Computed values

We ran r2SCAN+rVV10 on tetragonal LiNi4Zn8 [I4/mmm, No. 139] and found that its work of adhesion to Mg(0001) by r2SCAN+rVV10 is 2.22 J/m².

When hexagonal AlHoPt [P-62m, No. 189] (partner: Mg(0001), face: (1 0 0)) is calculated with r2SCAN+rVV10, the work of adhesion to Mg(0001) by r2SCAN+rVV10 is 1.99 J/m² and the wetting ratio with Mg(0001) by r2SCAN+rVV10 is 1.41.